Calculated properties

* trigonal Cd₂CsRbSb₂ [P-3m1, trigonal]: r2SCAN+rVV10 Rb quadrupolar coupling magnitude 4.37 MHz, highest Rb NQR frequency 2.18 MHz, principal component of the electric field gradient at the cadmium site 21.1 ×10²¹ V/m², EFG asymmetry parameter η at the Cd site 0.00, principal component of the electric field gradient at the antimony site -18.4 ×10²¹ V/m², EFG asymmetry parameter η at the Sb site 0.00